DFT results

Ca3MgAl8 [R3m] was studied in r²SCAN, where its real part of the dielectric function at 633 nm equals -8.2 and its ε_2 at 633 nm equals 18.
Within r²SCAN, LaAgPb [P6₃mc] is found to have a real part of the dielectric function at 633 nm of 2.1 and an ε_2 at 633 nm of 28.
Cu₆Ag [Immm] was studied in r²SCAN, where its real part of the dielectric function at 633 nm equals -11 and its ε_2 at 633 nm equals 7.7.
Sr₃Rh₇P₂ [R3̄m] was studied in r²SCAN, where its real part of the dielectric function at 633 nm equals -6.9 and its ε_2 at 633 nm equals 15.
Within r²SCAN, Mg₂Ag₃Ga₄ [C2/m] is found to have a real part of the dielectric function at 633 nm of -25 and an ε_2 at 633 nm of 21.
Within r²SCAN, ScCuAu₄Al₂ [R3̄m] is found to have a real part of the dielectric function at 633 nm of -8.2 and an ε_2 at 633 nm of 11.
NdAu₂Si₂ [I4/mmm] was studied in r²SCAN, where its real part of the dielectric function at 633 nm equals 3.7 and its ε_2 at 633 nm equals 18.
Sc3IrGa3Si2 [P-62m] was studied in r²SCAN, where its real part of the dielectric function at 633 nm equals 13 and its ε_2 at 633 nm equals 20.
Within r²SCAN, CaAu2Zn3 [P6/mmm] is found to have a real part of the dielectric function at 633 nm of -14 and an ε_2 at 633 nm of 8.6.
Within r²SCAN, Mg2Co3Ga [P63/mmc] is found to have a real part of the dielectric function at 633 nm of -5.3 and an ε_2 at 633 nm of 14.
Within r²SCAN, Rb₄CoH₆ [Im3̄m] is found to have a real part of the dielectric function at 633 nm of 1.6 and an ε_2 at 633 nm of 0.63.
Within r²SCAN, LaNiIr [C2/m] is found to have a real part of the dielectric function at 633 nm of 4.1 and an ε_2 at 633 nm of 26.
Within r²SCAN, Au₂Zn₄Ga [C2/m] is found to have a real part of the dielectric function at 633 nm of -13 and an ε_2 at 633 nm of 31.
BaMoFeP₂ [I4̄m2] was studied in r²SCAN, where its real part of the dielectric function at 633 nm equals 5.3 and its ε_2 at 633 nm equals 12.
La₄Bi₂AsP [P2/m] was studied in r²SCAN+rVV10, where its real part of the dielectric function at 633 nm equals 7.6 and its ε_2 at 633 nm equals 7.4.
Within r²SCAN, ScPt₂In₂ [Pmmn] is found to have a real part of the dielectric function at 633 nm of -0.69 and an ε_2 at 633 nm of 18.
RbNaN₄ [I4₁/amd] was studied in r²SCAN, where its real part of the dielectric function at 633 nm equals -0.68 and its ε_2 at 633 nm equals 0.11.
Hf₃Au₂Ga₄ [C2/m] was studied in r²SCAN, where its real part of the dielectric function at 633 nm equals 4.3 and its ε_2 at 633 nm equals 22.
Within r²SCAN, NiPd₄Ag [P4/mmm] is found to have a real part of the dielectric function at 633 nm of -12 and an ε_2 at 633 nm of 17.
LaZn₂Ge₂ [I4/mmm] was studied in r²SCAN, where its real part of the dielectric function at 633 nm equals -0.51 and its ε_2 at 633 nm equals 28.
Within r²SCAN, Ti2Ir2Cu2GaAl [P-4m2] is found to have a real part of the dielectric function at 633 nm of 5.3 and an ε_2 at 633 nm of 24.
Within r²SCAN, La₃Rh₄Ga₄ [I4̄3m] is found to have a real part of the dielectric function at 633 nm of 2.8 and an ε_2 at 633 nm of 15.
Within r²SCAN, Y₂Pd₄Pt₂B [I4/mmm] is found to have a real part of the dielectric function at 633 nm of 4.2 and an ε_2 at 633 nm of 22.
Within r²SCAN, La₆CoIrSn₂ [C2/m] is found to have a real part of the dielectric function at 633 nm of 6.8 and an ε_2 at 633 nm of 18.
Y2CrAlC [P4/mmm] was studied in r²SCAN, where its real part of the dielectric function at 633 nm equals 7.3 and its ε_2 at 633 nm equals 20.
HfTa₄Mo₅ [P4/mmm] was studied in r²SCAN, where its real part of the dielectric function at 633 nm equals -3.0 and its ε_2 at 633 nm equals 15.
Nb₃V₃Rh₂ [R32] was studied in r²SCAN, where its real part of the dielectric function at 633 nm equals -10 and its ε_2 at 633 nm equals 44.
Within r²SCAN, MgTiRh2 [P4/mmm] is found to have a real part of the dielectric function at 633 nm of 1.2 and an ε_2 at 633 nm of 18.
YAu₂ [Cmcm] was studied in r²SCAN, where its real part of the dielectric function at 633 nm equals -12 and its ε_2 at 633 nm equals 11.
YFeAl₅ [P4/mmm] was studied in r²SCAN, where its real part of the dielectric function at 633 nm equals 1.6 and its ε_2 at 633 nm equals 22.
Sc10Ge3Si3 [P-62m] was studied in r²SCAN, where its real part of the dielectric function at 633 nm equals 4.7 and its ε_2 at 633 nm equals 21.
Within r²SCAN, PrRu₂P₂ [I4/mmm] is found to have a real part of the dielectric function at 633 nm of 5.6 and an ε_2 at 633 nm of 12.